First-principles data

C12H16N2O4 (space group P-1) was studied in r²SCAN+rVV10, where its d_NN(H–N) equals 1.01 Å, its d_NN(C–H) equals 1.08 Å, its d_NN(C–O) equals 1.22 Å, its d_NN(O–N) equals 1.23 Å, its d_NN(C–N) equals 1.33 Å and its first-neighbor distance r(C–C) equals 1.36 Å.
Within r²SCAN+U, mullite-type LaMn2O5 is found to have a d_NN(Mn–O) of 1.88 Å and a d_NN(La–O) of 2.41 Å.
Cd2ScTaO6 (space group P21/c) was studied in r2SCAN, where its d_NN(Ta–O) equals 1.99 Å, its d_NN(Sc–O) equals 2.09 Å and its d_NN(Cd–O) equals 2.26 Å.
Within r²SCAN+U, BaCr2(P2O7)2 (space group P-1) is found to have a d_NN(P–O) of 1.50 Å, a d_NN(Cr–O) of 1.95 Å and a d_NN(Ba–O) of 2.76 Å.
Within r2SCAN, manganese rhodium palladium germanide (MnRhPdGe) (space group I-4m2) is found to have a d_NN(Mn–Pd) of 2.65 Å, a d_NN(Mn–Rh) of 2.65 Å and a d_NN(Rh–Ge) of 2.65 Å.
sodium thallium calcium oxide (Na3Tl2CaO6) (space group C2/m) was studied in r2SCAN, where its d_NN(Tl–O) equals 2.24 Å, its d_NN(Ca–O) equals 2.35 Å and its d_NN(Na–O) equals 2.39 Å.
Mn2P4O13 (space group C2221) was studied in r²SCAN+U, where its d_NN(P–O) equals 1.49 Å and its d_NN(Mn–O) equals 1.87 Å.
Within r2SCAN, zirconium fluoride (ZrF4) (space group P2_1/c) is found to have a d_NN(Zr–F) of 2.04 Å.
intermetallic Ti3Al2Sn (space group Cmmm) was studied in r2SCAN, where its first-neighbor distance r(Al–Al) equals 2.76 Å, its first-neighbor distance r(Ti–Ti) equals 2.82 Å and its d_NN(Ti–Sn) equals 2.90 Å.
yttrium platinum gallium silicide (Y2Pt3GaSi4) (space group P-4m2) was studied in r2SCAN, where its d_NN(Pt–Si) equals 2.37 Å, its d_NN(Ga–Si) equals 2.51 Å and its d_NN(Y–Si) equals 3.12 Å.
intermetallic Zr6AuZn5 (space group Immm) was studied in r2SCAN, where its d_NN(Zr–Zn) equals 2.87 Å and its d_NN(Zr–Au) equals 2.92 Å.
palladium chromium selenide (Pd2CrSe2) (space group Ibam) was studied in r2SCAN, where its d_NN(Cr–Se) equals 2.45 Å and its d_NN(Pd–Se) equals 2.50 Å.
Within r2SCAN, DyPN2 (space group Pmmn) is found to have a d_NN(P–N) of 1.59 Å and a d_NN(Dy–N) of 2.38 Å.
Within r²SCAN+U, francium gadolinium molybdenum oxide (FrGdMo2O8) (space group P2/c) is found to have a d_NN(Mo–O) of 1.72 Å, a d_NN(Gd–O) of 2.32 Å and a d_NN(Fr–O) of 3.18 Å.
Within r2SCAN, strontium copper indium sulfide (SrCuInS3) (space group Cmcm) is found to have a d_NN(Cu–S) of 2.33 Å, a d_NN(In–S) of 2.65 Å and a d_NN(Sr–S) of 2.96 Å.
barium calcium chromium fluoride (BaCaCrF7) (space group P2/c) was studied in r²SCAN+U, where its d_NN(Cr–F) equals 1.87 Å, its d_NN(Ca–F) equals 2.23 Å and its d_NN(Ba–F) equals 2.58 Å.
thallium tin chloride (Tl6SnCl8) (space group R-3) was studied in r²SCAN+rVV10, where its d_NN(Sn–Cl) equals 2.82 Å and its d_NN(Tl–Cl) equals 3.10 Å.
Within r²SCAN+rVV10, Au3TaTe4 (space group P-43m) is found to have a d_NN(Au–Te) of 2.70 Å and a d_NN(Ta–Te) of 2.72 Å.
Within r2SCAN, intermetallic Fe2Pd6Ga (space group C2/m) is found to have a first-neighbor distance r(Fe–Fe) of 2.48 Å, a d_NN(Fe–Pd) of 2.62 Å and a d_NN(Pd–Ga) of 2.66 Å.
cesium potassium copper iodide (CsKCu2I4) (space group I222) was studied in r²SCAN+rVV10, where its d_NN(Cu–I) equals 2.43 Å, its d_NN(K–I) equals 3.46 Å and its d_NN(Cs–I) equals 3.74 Å.
Within r2SCAN, intermetallic Au7Ga (space group Fm-3m) is found to have a first-neighbor distance r(Au–Au) of 2.91 Å and a d_NN(Au–Ga) of 2.91 Å.
lithium titanium sulfide (Li4Ti3S8) (space group R-3m) was studied in r2SCAN, where its d_NN(Li–S) equals 2.39 Å and its d_NN(Ti–S) equals 2.43 Å.
CuAsTeSe (space group R3m) was studied in r²SCAN+rVV10, where its d_NN(Cu–Se) equals 2.42 Å and its d_NN(As–Te) equals 2.58 Å.
intermetallic ScPdCuAl (space group F-43m) was studied in r2SCAN, where its d_NN(Pd–Al) equals 2.71 Å, its d_NN(Sc–Cu) equals 2.71 Å and its d_NN(Sc–Pd) equals 2.71 Å.